Calculated properties

TlK2Te2 [Ibam, no. 72] | r2SCAN+rVV10 | per-atom electron population of the occupied K(3p) states 6.0 | potassium 3p band centre (filled states only, Fermi level at zero) -14.61 eV | per-atom electron population of the occupied Tl(6s) states 1.6 | thallium 6s band centre (filled states only, Fermi level at zero) -5.68 eV | per-atom electron population of the occupied Tl(6p) states 1.6 | per-atom electron population of the occupied Te(5s) states 1.8
matlockite-type barium chloride fluoride [P4/nmm, no. 129], hole transport | HSE06 + SOC | Seebeck coefficient at 600 K and a carrier concentration of 1e+18 cm⁻³ 783 μV/K | Seebeck coefficient at 600 K and a carrier concentration of 1e+19 cm⁻³ 585 μV/K | Seebeck coefficient at 600 K and a carrier concentration of 1e+20 cm⁻³ 389 μV/K | Seebeck coefficient at 600 K and a carrier concentration of 1e+21 cm⁻³ 206 μV/K
Nb2CTeSe [P3m1, no. 156] | r2SCAN+rVV10 | calculated E_g 0.0 eV
BeNiSi [Pnma, no. 62] | DFT (r2SCAN) | ω_p,mid/ω_p,max (principal values) 0.90 | solar absorption efficiency of a flat surface 44 % | visible light transmission (VLT) at 10 nm film thickness 18 % | Q_LSP (−ε′/ε″) at 532 nm 0.00 | spectral reflectance at 532 nm 55 % | reflectance contrast between polarisations at 532 nm 14 points
SrIrNi [Imma] | PET-OMat-S (machine-learned potential) (remark: without LO-TO splitting) | highest-frequency Γ mode without LO–TO splitting 186 1/cm
amorphous AlHfTiOx (Al:Hf:Ti = 78:11:11) | r2SCAN+rVV10 (remark: a learned potential made the glass) | mass density 4.209 g/cm³ | elastic modulus 152.550 GPa | avg. CN of cations 4.974 | bond length averaged over all bonds 1.874 Å | energy of formation -3.298 eV/atom
Zr4Sr3BaO12 [Pm, no. 6], neutral oxygen-site vacancy (VO), O-rich | DFT (r2SCAN) | formation enthalpy 7.0 eV
La3AgSnS7 [P63], neutral La vacancy, La-rich | DFT (r2SCAN) | formation enthalpy 9.4 eV
MoGeO2 [C2/m, no. 12], on the lattice of MoSnO2 | r2SCAN+rVV10 | N(E) within ~0.4 eV of E_F 0.466 states/eV per atom | highest Γ-point phonon frequency of the simulation cell 450.9 1/cm | highest spin magnetic moment among all atomic sites 1.661 μB
CoTeBr [C2/m, no. 12], 2D sheet, 5 layers | r2SCAN+rVV10 | surface EA 4.5 eV
Re3Si [Fm-3m, no. 225], on the lattice of Ti3Si | MACE-MPA-0 (machine-learned potential) | Hill shear modulus 45.64 GPa | polycrystalline Young's modulus (Hill) 128.9 GPa | elastic stiffness constant C11 271.6 GPa | elastic stiffness constant C12 230.6 GPa | elastic stiffness constant C44 77.39 GPa | Poisson's ratio (Hill) 0.412
Sc2BaAs2O [P4/mmm, no. 123] | DFT (r2SCAN) | abs. cross section per particle volume (small sphere in water, 400–700 nm) 8.5 μm²/μm³ | abs. cross section per particle volume (small sphere in water, 700–1350 nm) 5.2 μm²/μm³
fcc elemental silver [Fm-3m, no. 225], boron hopping between interstitial positions | DFT (r2SCAN) | 3D migration barrier 0.87 eV
Mg5SrN2Sb2 [I4/mmm, no. 139] | hybrid DFT (HSE06) (remark: doubtful: it includes the strain energy of another functional's geometry) | formation enthalpy -0.7 eV/atom
Cr (chromium metal) [Im-3m, no. 229] | DFT (r2SCAN) | average second-order on-site IFC of Cr atoms 177 N/m
β-sodium thioantimonate | DFT (r2SCAN) (remark: signs depend on the cell's orientation) | SHG tensor component d14 14.8 pm/V